First-principles data

## CuSCN (space group P63mc)
r²SCAN results
remark: signs depend on the cell's orientation
Pockels coefficient (r33): 2.95 pm/V
Pockels coefficient (r13): -1.55 pm/V
Pockels coefficient (r51): -1.26 pm/V